DFT results

crystal; space group; case; functional; remark; result
C14 TaCr2(10-11); -; top layer half a layer of Ta, then TaCr; r²SCAN; -; WF 4.10 eV
RhSb(101); Pnma, #62; -; RPBE; -; ΔE_ads(CO) at the RPBE level -1.09 eV
MnPt2O6; P-31m, #162; -; r²SCAN; -; "manganese 3d occupation number per atom 4.9; centroid of the occupied Mn 3d PDOS (E_VBM = 0) -3.77 eV; platinum 5d occupation number per atom 7.6; centroid of the occupied Pt 5d PDOS (E_VBM = 0) -4.20 eV; oxygen 2p occupation number per atom 4.9; centroid of the occupied O 2p PDOS (E_VBM = 0) -4.20 eV"
BiCdNpO6; P-31c; -; r²SCAN; -; "in-plane (ab) hole effective mass 3.1 m0; hole effective mass along the c axis 0.95 m0"
KInS3; Cmc2_1, #36; -; PET-OMAD-S (machine-learned potential); without LO-TO splitting; highest optical phonon frequency at Γ 429 cm⁻¹
ordered Sn1.5Si1.5C4; R3m, #160; 3 GPa; r²SCAN; -; "a 3.236 angstrom; c-axis lattice parameter 55.65 angstrom; density 5.294 g/cm3; average distance from each atom to its closest neighbor 1.889 angstrom; d_min(C–first shell) 1.580 angstrom; longest C bond length in the first coordination shell 2.192 angstrom"
Hf2N2S; P-3m1, #164; T/K = 600; r²SCAN; -; "a-axis lattice thermal conductivity of a single 100 nm grain 5.8 W/m·K; lattice thermal conductivity along the b axis within a single 100 nm grain 5.8 W/m·K; single-grain lattice thermal conductivity κ_l (c axis, 100 nm grain) 2.4 W/m·K"
amorphous B61P22Ca17 oxide; -; -; r2SCAN+rVV10; "a learned potential made the glass; this method failed its lab check; its conductivities tend to be low"; thermal conductivity (Allen-Feldman, 600 K) 0.850 W/m·K